Computed values

When RbPaSe₂Cl (space group P2₁/m, No. 11) is calculated with r2SCAN+rVV10, the Cl quadrupolar coupling magnitude is 6.71 MHz and the maximum chlorine nuclear quadrupole resonance (NQR) frequency is 3.37 MHz.